{"formula": "GeIr4La2Sb3", "sg": "#115", "xc": "r²SCAN", "energy above hull [meV/atom]": 27, "cohesive energy [eV/atom]": 5.56, "states at Fermi level [per eV per atom]": 0.58, "unenhanced Sommerfeld coefficient [mJ/(mol K²)]": 13.7, "density [g/cm³]": 11.73, "formation energy with spin-orbit coupling [eV/atom]": -0.756}
{"formula": "In3Ni7", "sg": "#12", "xc": "r²SCAN", "energy above hull [meV/atom]": 96, "cohesive energy [eV/atom]": 4.01, "states at Fermi level [per eV per atom]": 0.49, "unenhanced Sommerfeld coefficient [mJ/(mol K²)]": 11.5, "density [g/cm³]": 9.55}
{"formula": "Fe5MoPt6", "sg": "#71", "xc": "r²SCAN", "energy above hull [meV/atom]": 28, "cohesive energy [eV/atom]": 5.57, "states at Fermi level [per eV per atom]": 0.55, "unenhanced Sommerfeld coefficient [mJ/(mol K²)]": 15.6, "density [g/cm³]": 15.15, "formation energy with spin-orbit coupling [eV/atom]": -0.303}
{"formula": "Ca2PSb2Sc2", "sg": "#139", "xc": "r²SCAN+rVV10", "energy above hull [meV/atom]": 98, "cohesive energy [eV/atom]": 4.37, "states at Fermi level [per eV per atom]": 0.60, "unenhanced Sommerfeld coefficient [mJ/(mol K²)]": 9.80, "density [g/cm³]": 3.90, "formation energy with spin-orbit coupling [eV/atom]": -1.224}
{"formula": "N2ScW", "sg": "#2", "xc": "r²SCAN+rVV10, harmonic", "ratio of the lowest phonon gap's upper edge to its lower (1 if there is no gap) by r2SCAN": 1.02, "zero-point energy by r2SCAN [meV per atom]": 73.3, "vibrational entropy at 298 K by r2SCAN [J/(mol K)]": 66.8}
{"formula": "CrMnCo2", "sg": "I4/mmm", "xc": "r²SCAN", "energy above hull [meV/atom]": 152, "cohesive energy [eV/atom]": 4.00, "states at Fermi level [per eV per atom]": 0.74, "unenhanced Sommerfeld coefficient [mJ/(mol K²)]": 6.96, "density [g/cm³]": 7.76}
{"formula": "Al3Sr", "sg": "#59", "xc": "r²SCAN", "energy above hull [meV/atom]": 68, "cohesive energy [eV/atom]": 3.35, "states at Fermi level [per eV per atom]": 0.34, "unenhanced Sommerfeld coefficient [mJ/(mol K²)]": 3.24, "density [g/cm³]": 3.00}
{"formula": "GaMo6Pt", "sg": "#200", "xc": "r²SCAN", "energy above hull [meV/atom]": 26, "cohesive energy [eV/atom]": 5.44, "states at Fermi level [per eV per atom]": 0.59, "unenhanced Sommerfeld coefficient [mJ/(mol K²)]": 11.04, "density [g/cm³]": 11.41, "formation energy with spin-orbit coupling [eV/atom]": -0.156}
{"formula": "CrMgN4Zn2", "sg": "#31", "xc": "r²SCAN", "isochoric heat capacity (50 K) [J/(mol K)]": 19.2, "isochoric heat capacity (100 K) [J/(mol K)]": 55.2, "isochoric heat capacity (200 K) [J/(mol K)]": 110.4, "isochoric heat capacity (298 K) [J/(mol K)]": 144.0, "isochoric heat capacity (600 K) [J/(mol K)]": 181.6, "isochoric heat capacity (1000 K) [J/(mol K)]": 192.8}
{"formula": "CoIrNiTa", "sg": "#47", "xc": "PBEsol+DMFT", "electronic heat capacity coefficient γ [mJ/(mol K²)]": 17.772}
{"formula": "Ga2Sc", "sg": "#74", "xc": "r²SCAN", "isochoric heat capacity (50 K) [J/(mol K)]": 20.4, "isochoric heat capacity (100 K) [J/(mol K)]": 48.0, "isochoric heat capacity (200 K) [J/(mol K)]": 66.0, "isochoric heat capacity (298 K) [J/(mol K)]": 70.8, "isochoric heat capacity (600 K) [J/(mol K)]": 73.8, "isochoric heat capacity (1000 K) [J/(mol K)]": 74.4}
{"formula": "Co5Ti3", "sg": "#65", "case": "+1% uniaxial strain along [001]", "xc": "PBEsol+DMFT", "electronic heat capacity coefficient γ [mJ/(mol K²)]": 21.480}